r2SCAN run on Mg2InVN4 [Pmn21] finished: elastic constant (C44) = 63.1 GPa, elastic constant (C55) = 66.9 GPa, elastic constant (C66) = 59.8 GPa
r2SCAN run on DyNiSb [F-43m] finished: elastic constant (C11) = 211 GPa, elastic constant (C12) = 45.8 GPa, elastic constant (C44) = 53.1 GPa
r2SCAN run on MoRuSi [Pnma, no. 62] finished: elastic constant (C11) = 356 GPa, elastic constant (C12) = 261 GPa, elastic constant (C13) = 156 GPa, elastic constant (C22) = 303 GPa, elastic constant (C23) = 230 GPa, elastic constant (C33) = 461 GPa
r2SCAN run on PtP2O7 [P21/c, no. 14] finished: elastic constant (C44) = 106 GPa, elastic constant (C55) = 42.3 GPa, elastic constant (C66) = 66.5 GPa, elastic constant (C15) = -0.7 GPa, elastic constant (C25) = -24.1 GPa, elastic constant (C35) = -13.3 GPa
r2SCAN run on Sc3ZrRh [C2/m, no. 12] finished: elastic constant (C11) = 124 GPa, elastic constant (C12) = 56.6 GPa, elastic constant (C13) = 56.4 GPa, elastic constant (C22) = 144 GPa, elastic constant (C23) = 58.2 GPa, elastic constant (C33) = 114 GPa
r²SCAN+rVV10 run on Sc4Bi2SbSe [P2/m, no. 10] finished: elastic constant (C44) = 57.4 GPa, elastic constant (C55) = 57.8 GPa, elastic constant (C66) = 44.2 GPa, elastic constant (C15) = -18.7 GPa, elastic constant (C25) = 18.3 GPa, elastic constant (C35) = 0.0 GPa
r2SCAN run on Y2Pt4Ga5 [Fmmm] finished: elastic constant (C44) = 47.3 GPa, elastic constant (C55) = 63.9 GPa, elastic constant (C66) = 57.7 GPa
r2SCAN run on Pu2C3-type Yb2C3 finished: elastic constant (C11) = 205 GPa, elastic constant (C12) = 42.0 GPa, elastic constant (C44) = 53.8 GPa
r2SCAN run on CaIn15Sn4 [P4/mmm] finished: elastic constant (C11) = 43.1 GPa, elastic constant (C12) = 40.1 GPa, elastic constant (C13) = 39.3 GPa, elastic constant (C33) = 40.9 GPa, elastic constant (C44) = 7.3 GPa, elastic constant (C66) = 6.7 GPa
r2SCAN run on La4Pt3Au5 [Pm, no. 6] finished: elastic constant (C11) = 120 GPa, elastic constant (C12) = 87.5 GPa, elastic constant (C13) = 64.8 GPa, elastic constant (C22) = 128 GPa, elastic constant (C23) = 88.8 GPa, elastic constant (C33) = 150 GPa
r2SCAN run on W3Cr2 [P4/mmm, no. 123] finished: elastic constant (C11) = 523 GPa, elastic constant (C12) = 167 GPa, elastic constant (C13) = 186 GPa, elastic constant (C33) = 530 GPa, elastic constant (C44) = 119 GPa, elastic constant (C66) = 125 GPa
r²SCAN+rVV10 run on C5H6O4Zn [P2/c, no. 13] finished: elastic constant (C46) = 3.8 GPa
r2SCAN run on La(H2PO2)3 [P-1, no. 2] finished: elastic constant (C24) = 3.1 GPa, elastic constant (C25) = -1.5 GPa, elastic constant (C26) = 4.0 GPa, elastic constant (C34) = 3.7 GPa, elastic constant (C35) = -2.3 GPa, elastic constant (C36) = -4.0 GPa
r2SCAN run on Ti5S8 [C2/m, no. 12] finished: elastic constant (C44) = 59.0 GPa, elastic constant (C55) = 50.8 GPa, elastic constant (C66) = 51.8 GPa, elastic constant (C15) = 0.8 GPa, elastic constant (C25) = -8.9 GPa, elastic constant (C35) = 3.6 GPa
r²SCAN+rVV10 run on ScHfTe4 [P2/m, no. 10] finished: elastic constant (C46) = -4.0 GPa
r2SCAN run on HfTiN [C2/m, no. 12] finished: elastic constant (C44) = 110 GPa, elastic constant (C55) = 74.7 GPa, elastic constant (C66) = 130 GPa, elastic constant (C15) = 66.2 GPa, elastic constant (C25) = -12.8 GPa, elastic constant (C35) = -34.3 GPa